{"formula": "Zn3Ga3Sn", "sg": "P63/mmc", "xc": "r2SCAN", "unit cell volume [Å³]": 258.3, "number of formula units Z": 2}